When TiMg$_3$BaN$_4$ (Cm, No. 8) is calculated with r²SCAN, the hole Frohlich coupling is 2.23, the hole polaron binding is 130 meV, the hole polaron mass is 2.3 m_e and the mean longitudinal polar phonon is 56 meV.
We ran r2SCAN+rVV10 and r2SCAN on Sr5P4 (Cmce) and found that its hole Frohlich coupling is 1.72, its hole polaron binding is 51 meV, its hole polaron mass is 1.3 m_e and its mean longitudinal polar phonon is 28 meV.
We ran r2SCAN+rVV10 and r2SCAN on GaSe$_2$ (P1, No. 1) and found that its hole Frohlich coupling is 1.12, its hole polaron binding is 27 meV, its hole polaron mass is 1.8 m_e and its mean longitudinal polar phonon is 24 meV.